{"compound": "rhombohedral Cu3NbTe3Se", "space_group": "R3m", "method": "r2SCAN+rVV10", "E(VB) − E(VB−1) [eV]": 0.13}
{"compound": "tetragonal FrK2CoO2", "space_group": "I4/mmm", "method": "r2SCAN meta-GGA", "E_hull [meV atom⁻¹]": 0.0, "mass per unit volume [g/cm^3]": 4.74, "ΔE_f with SOC [eV per atom]": -1.192}
{"compound": "La8RhPd2", "space_group": "C2/m", "method": "r2SCAN meta-GGA", "saturation magnetization [T]": 0.021, "spin polarisation P(E_F) [%]": 1}
{"compound": "amorphous Zn78In22 oxide", "method": "r2SCAN+rVV10", "remark": "a learned potential made the glass; this method failed its lab check; its conductivities tend to be low", "Allen–Feldman thermal conductivity κ_AF at T = 600 K [W/mK]": 0.835}
{"compound": "monoclinic LiYGe2O6", "space_group": "C2/c", "method": "r2SCAN meta-GGA", "mean Bader effective charge Q_B of Li [e]": 0.91, "mean Bader effective charge Q_B of Y [e]": 2.28, "mean Bader effective charge Q_B of Ge [e]": 2.50, "mean Bader effective charge Q_B of O [e]": -1.36}
{"compound": "C8H12CuN6O8", "space_group": "P21/c", "method": "r2SCAN+rVV10", "m*_DOS (electrons) [m₀]": 18, "300 K effective density of conduction-band states N_C [per cm³]": 1.9e+21, "separation between the lowest conduction band and the next one of the same spin [eV]": 0.98, "valence-band hole effective mass [m₀]": 26, "hole density-of-states effective mass [m₀]": 11, "300 K effective density of valence-band states N_V [per cm³]": 9.8e+20}
{"compound": "cubic ordered Hg0.25Cd0.75Se", "space_group": "P-43m", "system": "selenium vacancy, in the growth environment that most promotes this defect", "method": "r2SCAN+rVV10 with HSE06 band edges", "defect formation enthalpy with the Fermi energy at midgap [eV]": 1.49}
{"compound": "rhombohedral Pb4CdSTe4", "space_group": "R3m", "system": "strained +2.4% in shear between [11-20] and [1-100]", "method": "DFT (PBEsol)", "remark": "without LO-TO splitting", "maximum zone-center phonon frequency (no LO-TO splitting) [cm^-1]": 188}
{"compound": "rhombohedral UReO6", "space_group": "R-3", "method": "r2SCAN+rVV10", "average volume per atom [Å³/atom]": 14.0}
{"compound": "La2MnAgN", "space_group": "P4/mmm", "method": "r2SCAN meta-GGA", "magnetic moment [μB/atom]": 0.00}
{"compound": "tetragonal Ca4Bi2O", "space_group": "I4/mmm", "system": "bismuth vacancy, in the growth environment that most promotes this defect", "method": "r2SCAN+rVV10 with HSE06 band edges", "E_f(q = +3, E_F = E_VBM) [eV]": -0.15, "E_f(q = +2, E_F = E_VBM) [eV]": -0.46, "E_f(q = +1, E_F = E_VBM) [eV]": -0.07, "E_f(q = 0, E_F = E_VBM) [eV]": 1.30, "E_f(q = -1, E_F = E_VBM) [eV]": 3.34}
{"compound": "orthorhombic V3O4F2", "space_group": "Pmn2_1", "method": "HSE06 hybrid DFT", "electronic contribution to the dielectric constant": 5.79, "index of refraction": 2.41, "birefringence magnitude": 0.307, "sub-gap reflectivity R": 0.170, "optical polarizability [Å³ per formula unit]": 13.9}
{"compound": "BiFeO3", "space_group": "P4mm", "method": "r2SCAN+U", "number of electrons in occupied 6s states per Bi atom": 1.8, "Bi 6s-band center vs. VBM (occupied states) [eV]": -8.66, "number of electrons in occupied 6p states per Bi atom": 1.3, "Bi 6p-band center vs. VBM (occupied states) [eV]": -3.64, "number of electrons in occupied 3d states per Fe atom": 5.7, "Fe 3d-band center vs. VBM (occupied states) [eV]": -5.24}
{"compound": "monoclinic InSbF6", "space_group": "C2/m", "system": "strained +1.5% in shear between [100] and [010]", "method": "HSE06+BSE", "binding energy E_b of the lowest-energy direct exciton [eV]": 0.955, "E_opt (first bright exciton) [eV]": 3.924, "n_BSE(589 nm)": 1.839}
{"compound": "rhombohedral NaLi2AsI6", "space_group": "R3", "method": "r2SCAN shifted to the HSE06 gap with spin–orbit coupling", "refractive index n (λ → ∞)": 2.43, "electronic contribution to the dielectric constant": 5.89, "refractive index at 589 nm": 2.72, "optical anisotropy Δn in the long-wavelength limit": 0.005, "birefringence Δn at 589 nm": 0.016, "Abbe no.": 5.0}
{"compound": "monoclinic ordered Ta0.5Nb0.5S2", "space_group": "Pm", "method": "r2SCAN+rVV10", "mass per unit volume [g/cm^3]": 5.65, "energy above the lowest-energy combination of other phases [meV atom⁻¹]": -5, "cohesive energy [eV per atom]": 5.76}